DFT results

Compound  Space group  Method  Result
MoNb2W3  P4/mmm, no. 123  PBEsol  volume of the unit cell 96.86 Å³; number of formula units Z 1; volume per atom 16.14 Å³
CsAlO(TeO3)  Cmc21, no. 36  r²SCAN  unit cell volume (Z = 4) 520.2 Å³
Y4AsS2  Cmcm  r²SCAN  unit cell volume (28 atoms) 658.3 Å³; volume per atom 23.51 Å³
HgZn3Te4  P-43m  LDA  unit-cell volume (8 atoms) 231.0 Å³
Ir2Te  P63/mmc, no. 194  r2SCAN+rVV10  unit cell volume 110.5 Å³; number of formula units Z 2
HgSnF6  R-3, no. 148  PBEsol  cell volume (hexagonal axes) 378.8 Å³; number of formula units Z 3
iridarsenite (IrAs2)  -  BEEF-vdW  volume of the conventional unit cell 219.7 Å³; number of formula units Z 4
PbI2  C2/m, no. 12  PBE  conventional cell volume 1756 Å³; number of formula units Z 12
Rb2NaInI4  P2/m, no. 10  r²SCAN  cell volume 355.5 Å³; number of formula units Z 1
FeGa5  I4/mcm  PBEsol  unit cell volume 370.9 Å³; number of atoms in the cell 24
TlAgCu2F6  P4/nbm, no. 125  r²SCAN  conventional cell volume (20 atoms) 265.8 Å³
HfMoSi  F-43m  PBE  volume of the unit cell (Z = 4) 223.2 Å³